Computed values

Compound; Symmetry; expt.; Method; Result
FeCoAlSi; F-43m; -; DFT-PBEsol; "density 6.63 g/cm³; energy above competing phases 21 meV/atom; states at Fermi level 0.42 per eV per atom"
YRu6P4; P-6m2; -; DFT-r2SCAN; "density 8.876 g/cm³; mean distance to the nearest neighbour 2.412 Å; lattice constant a 6.902 Å; lattice constant c 3.715 Å; mean distance from the Y site to its 12 nearest neighbours 2.974 Å"
Ni8Sn; I4/mmm; -; DFT-PBEsol; "density 9.62 g/cm³; energy above competing phases 40 meV/atom; states at Fermi level 1.43 per eV per atom"
CdAl4Sb4Te; R3m; -; DFT-r2SCAN; "density 4.553 g/cm³; mean distance to the nearest neighbour 2.682 Å; lattice constant a 4.401 Å; lattice constant c 54.46 Å; mean distance from the Sb site to its 4 nearest neighbours 2.689 Å"
Tl2SnS2; P-3m1; -; DFT-PBEsol; "density 7.32 g/cm³; energy above competing phases 17 meV/atom; states at Fermi level 0.06 per eV per atom"
paraelectric antimony sulfoiodide; Pnma; density = 5.33 g/cm³ (308 K, X-ray); r²SCAN+rVV10; "density 5.17 g/cm³; energy above competing phases -39 meV/atom; cohesive energy 2.82 eV/atom"
Zr3PtB3; Cmcm; -; DFT-r2SCAN; "density 8.83 g/cm³; energy above competing phases 79 meV/atom; cohesive energy 6.86 eV/atom; states at Fermi level 0.31 per eV per atom"
LiZn2ScS4; P3m1; -; r²SCAN+rVV10; "density 3.30 g/cm³; cohesive energy 4.12 eV/atom"
C16 copper dialuminide; -; density = 4.34 g/cm³ (θ, tetragonal); DFT-r2SCAN; "density 4.53 g/cm³; energy above competing phases 49 meV/atom; cohesive energy 3.86 eV/atom; states at Fermi level 0.32 per eV per atom"
zinc hexafluorozirconate; R-3; -; DFT-r2SCAN; "density 3.77 g/cm³; energy above competing phases 15 meV/atom; cohesive energy 5.01 eV/atom"
BiAsO4; P21/c; density = 7.14 g/cm³ (monoclinic, 298 K); r²SCAN+rVV10; "density 7.26 g/cm³; energy above competing phases 10 meV/atom; cohesive energy 4.33 eV/atom"
BiRhO4; I4_1md; -; DFT-r2SCAN; "density 8.45 g/cm³; energy above competing phases 118 meV/atom; cohesive energy 4.11 eV/atom"